First-principles data

- SrGa<sub>2</sub>Te<sub>4</sub> in #66: GGA-PBEsol cell volume V (Z = 4) 890.7 Å³
- Eu<sub>2</sub>PBr in #166: GGA-PBEsol cell volume V (hexagonal axes, Z = 3) 321.1 Å³
- Pt in Fm-3m: DFT-LDA cell volume V (4 atoms) 58.80 Å³
- ScHfCuZn in #99: PET-OMAD-S (machine-learned potential) cell volume V 68.24 Å³, number of atoms in the cell 4
- BaHf<sub>3</sub>N<sub>4</sub> in #166: r²SCAN cell volume V (hexagonal axes, Z = 3) 324.0 Å³
- YMg<sub>5</sub>Rh in #63: r²SCAN cell volume V 608.7 Å³, number of atoms in the cell 28
- HfTe<sub>2</sub> (hafnium ditelluride) in #164: DFT-LDA cell volume V 82.52 Å³, number of atoms in the cell 3
- MgZrTe<sub>2</sub> in #194: r²SCAN+rVV10 cell volume V (Z = 2) 200.6 Å³
- ScFeRh<sub>2</sub>Sb<sub>2</sub> in #31: r²SCAN cell volume V (12 atoms) 232.8 Å³
- IrRh<sub>3</sub> in #139: PET-OMAD-S (machine-learned potential) cell volume V (8 atoms) 108.9 Å³
- KBaHgSb in P-43m: r²SCAN cell volume V (16 atoms) 583.8 Å³, volume per atom 36.48 Å³
- fluorite-type PtSn<sub>2</sub> in #225: MACE-MPA-0 (machine-learned potential) cell volume V 282.3 Å³, number of atoms in the cell 12
- SrY5 in Cm: r²SCAN cell volume V (12 atoms) 431.2 Å³
- Sc<sub>6</sub>InGaN<sub>8</sub> in #71: PET-OMat-S (machine-learned potential) cell volume V (32 atoms) 369.3 Å³
- Hg<sub>3</sub>Sb<sub>2</sub>AsP<sub>3</sub> in #157: r²SCAN+D3(BJ) cell volume V (Z = 1) 250.0 Å³
- AgCuIn4 in I422: MACE-MPA-0 (machine-learned potential) cell volume V (12 atoms) 261.3 Å³
- triclinic Ag$_{2}$BeGeTe$_{3}$Se in #1: GGA-PBEsol cell volume V 211.0 Å³, number of atoms in the cell 8
- 2H-tungsten sulfoselenide in #186: rev-vdW-DF2 cell volume V (Z = 2) 115.3 Å³
- K2SnAs2 in Ibam: GGA-PBEsol cell volume V 666.5 Å³, number of formula units Z 4
- Li<sub>2</sub>PbGeS<sub>3</sub>Se in #8: DFT-LDA cell volume V 328.3 Å³, number of formula units Z 2, volume per atom 20.52 Å³
- CaZnGe in #63: GGA-PBEsol cell volume V (Z = 4) 251.5 Å³
- Ga3P2As in Imm2: PBE+D3(BJ) cell volume V 257.4 Å³, number of formula units Z 2, volume per atom 21.45 Å³
- AgBiF<sub>5</sub> in #15: r²SCAN+D4 cell volume V (Z = 4) 489.7 Å³, volume per atom 17.49 Å³
- TiW2Co in Imm2: MACE-MPA-0 (machine-learned potential) cell volume V 116.9 Å³, number of formula units Z 2, volume per atom 14.61 Å³
- Pd<sub>6</sub>Ag<sub>2</sub>Ge in #189: r²SCAN cell volume V (9 atoms) 139.5 Å³, volume per atom 15.50 Å³
- BiPTa<sub>2</sub>O<sub>4</sub>Se<sub>4</sub> in #8: GGA-PBEsol cell volume V (Z = 2) 488.5 Å³
- MnSnNi<sub>10</sub> in #12: MACE-MPA-0 (machine-learned potential) cell volume V 282.9 Å³, number of formula units Z 2
- YAlSi in #109: r²SCAN cell volume V (Z = 4) 243.6 Å³
- LiAu2Sn in Pmmn: r²SCAN cell volume V 142.9 Å³, number of formula units Z 2
- corundum-type indium oxide: MACE-MPA-0 (machine-learned potential) cell volume V (hexagonal axes) 397.1 Å³, number of formula units Z 6
- Gd<sub>2</sub>Pd<sub>2</sub>In in #127: r²SCAN cell volume V (10 atoms) 224.5 Å³
- Eu<sub>2</sub>Te<sub>5</sub> in #63: r²SCAN+rVV10 cell volume V 871.4 Å³, number of atoms in the cell 28, volume per atom 31.12 Å³